Computed values

Task: estimate the PBEsol+DMFT result for TaNb2SiC4 (P3m1) (P3m1 order with 40% unlike pairs).
Answer: largest lasting moment of a d shell in the paramagnet 0.110 μB, largest instantaneous moment of a d shell 1.645 μB and mass enhancement of the quasiparticles 1.051

Task: estimate the PBEsol+DMFT result for VWMoMn (P42/mmc).
Answer: largest lasting moment of a d shell in the paramagnet 0.190 μB, largest instantaneous moment of a d shell 1.964 μB and mass enhancement of the quasiparticles 1.188

Task: estimate the PBEsol+DMFT result for ordered Ta₀.₅Nb₀.₅C (P-6m2) (at a pressure of 10 GPa).
Answer: largest lasting moment of a d shell in the paramagnet 0.035 μB, largest instantaneous moment of a d shell 1.653 μB and mass enhancement of the quasiparticles 1.027

Q: What does PBEsol+DMFT give for Au₂Mn (I4/mmm) (at the lattice parameters of TiAu₂)?
A: The largest lasting moment of a d shell in the paramagnet is 3.911 μB and the largest instantaneous moment of a d shell is 3.997 μB.

Task: estimate the PBEsol+DMFT result for CrPb₂O₄ (I4/mmm).
Answer: largest lasting moment of a d shell in the paramagnet 1.826 μB, largest instantaneous moment of a d shell 2.344 μB and mass enhancement of the quasiparticles 3.505

Q: What does PBEsol+DMFT give for AgMoZr₂ (P4/mmm)?
A: The largest lasting moment of a d shell in the paramagnet is 0.086 μB, the largest instantaneous moment of a d shell is 1.709 μB and the mass enhancement of the quasiparticles is 1.035.

Task: estimate the PBEsol+DMFT result for Fe-site Zn in AlFe₂Ge (Fm-3m) (1 in every 16 substituted).
Answer: largest lasting moment of a d shell in the paramagnet 0.304 μB and largest instantaneous moment of a d shell 1.645 μB

Task: estimate the PBEsol+DMFT result for CrRh4CuGa2 (P4/mmm) (at 10 GPa).
Answer: largest lasting moment of a d shell in the paramagnet 2.848 μB and largest instantaneous moment of a d shell 3.200 μB

Q: What does PBEsol+DMFT give for MnSc₂Mg₂S₆ (C2/m)?
A: The largest lasting moment of a d shell in the paramagnet is 4.749 μB and the largest instantaneous moment of a d shell is 4.775 μB.

Task: estimate the PBEsol+DMFT result for a neutral Ti-on-Co antisite in CoMo₂Ti₃ (P4/mmm) (cell size N_atoms = 24).
Answer: largest lasting moment of a d shell in the paramagnet 0.319 μB and largest instantaneous moment of a d shell 1.780 μB

Task: estimate the PBEsol+DMFT result for Rh₂MgSi (Fm-3m).
Answer: largest lasting moment of a d shell in the paramagnet 0.043 μB, largest instantaneous moment of a d shell 1.090 μB and mass enhancement of the quasiparticles 1.076

Q: What does PBEsol+DMFT give for NiPt₂CoFe₆ (P4mm)?
A: The largest lasting moment of a d shell in the paramagnet is 2.614 μB and the largest instantaneous moment of a d shell is 2.833 μB.

Q: What does PBEsol+DMFT give for B2 FeCo ((110) biaxial strain, ε = +1.5%)?
A: The largest lasting moment of a d shell in the paramagnet is 2.328 μB and the largest instantaneous moment of a d shell is 2.627 μB.

Task: estimate the PBEsol+DMFT result for AlTiO₃ (R-3) ((0001) biaxial strain, ε = +1%).
Answer: largest lasting moment of a d shell in the paramagnet 0.658 μB, largest instantaneous moment of a d shell 1.356 μB and mass enhancement of the quasiparticles 2.316

Task: estimate the PBEsol+DMFT result for IrCo5 (P-62m) (+1.2% shear strain between [1-100] and [0001]).
Answer: largest lasting moment of a d shell in the paramagnet 0.643 μB, largest instantaneous moment of a d shell 1.598 μB and mass enhancement of the quasiparticles 1.855

Q: What does PBEsol+DMFT give for Pd₉Mn₂Y (P4/mmm) (remark: not the ground state)?
A: The largest lasting moment of a d shell in the paramagnet is 4.120 μB and the largest instantaneous moment of a d shell is 4.198 μB.